Calculated properties

K2UTiO6 (No. 225); r2SCAN; splitting of the top two valence bands: 0.00 eV